Simulation summary

| compound | symmetry | case | theory | remark | electron band mass [m₀] |
|---|---|---|---|---|---|
| C30H40Br2O2S2 | P-1 | - | r²SCAN+rVV10 | - | 2.50 |
| EuGaTeO6 | P-31c | - | r2SCAN meta-GGA | - | 13.00 |
| Mg3Cd2ZnS6 | P3m1 | - | r2SCAN meta-GGA | - | 0.25 |
| CoVO4 | C2/m | - | r²SCAN+U | - | 2.30 |
| Pb6SiS8 | F-43m | - | r2SCAN meta-GGA | doubtful | 0.46 |
| Li5AlO4 | P2/m | - | DFT-LDA | - | 0.61 |
| Na2SiO2(OH)2·4H2O | P-1 | - | r²SCAN+rVV10 | - | 0.52 |
| α-tin monoselenide | Pnma | sheared by +2.4% between the [100] and [010] axes | r²SCAN+rVV10 | - | 0.20 |
| Fr2CaAt4 | I4/mmm | - | r²SCAN+rVV10 | - | 0.26 |
| acetamide (C2H5NO) | R3c | - | r²SCAN+rVV10 | - | 2.40 |
| InAl2NP2 | I-4m2 | - | mBJ | - | 0.18 |
| Pb3GeO5 | P-43m | - | r2SCAN meta-GGA | - | 0.24 |
| InAlGaP2Sb | Cm | - | HSE06 hybrid DFT | doubtful: the gap is so narrow that the bands may be inverted | 0.11 |
| Na2Ni2ZrS4 | P-1 | - | r2SCAN meta-GGA | - | 0.55 |
| Ta3SBr4Cl3 | P3m1 | - | r²SCAN+rVV10 | - | 3.10 |
| C16H14N2O4S | P-1 | - | r²SCAN+rVV10 | - | 14.00 |
| MgCr2S4 | P-3m1 | - | r²SCAN+rVV10 | - | 1.50 |
| ZnGeTeO6 | P-31c | - | r2SCAN meta-GGA | - | 0.29 |
| TlPaOS2 | P4/mmm | - | r2SCAN meta-GGA | - | 1.90 |
| InAl4SbAs4 | Imm2 | - | AM05 | - | 0.11 |
| Ba8P3NCl4 | R-3m | - | r²SCAN+rVV10 | - | 0.56 |
| C3H5ClN4O4 | P2_1/c | - | r²SCAN+rVV10 | - | 12.00 |
| Ba2CmWO6 | C2/m | - | r²SCAN+U | - | 1.00 |
| CsIr(SO4)2 | C2/m | - | r2SCAN meta-GGA | - | 1.80 |
| LiVPb2O6 | R3 | - | r2SCAN meta-GGA | - | 0.54 |
| La5O4F7 | C2 | - | r2SCAN meta-GGA | - | 5.60 |
| TlZnBe3F9 | P-6c2 | - | r2SCAN meta-GGA | - | 0.96 |
| Na2AgRhF8 | Cmmm | - | r2SCAN meta-GGA | - | 47.00 |
| C13H12F3N5 | P-1 | - | r²SCAN+rVV10 | - | 5.60 |
| (H3O)C2O2Cl2F·5H2O | P-1 | - | r²SCAN+rVV10 | - | 7.50 |
| Cu(O2)F | Pmn21 | - | r2SCAN meta-GGA | - | 1.20 |
| Rb2CdU3S8 | R3m | - | r²SCAN+rVV10 | - | 2.70 |